| Formula | Symmetry | System | Theory | Longest center-to-vertex distance in the Bi coordination polyhedron [Å] | Strain component in the direction normal to (001) [%] |
|---|---|---|---|---|---|
| orthorhombic BiSbO2Se | Cmmm, no. 65 | biaxial ε∥ = -1.5%, (001) plane | DFT (r2SCAN) | 2.354 | 0.779 |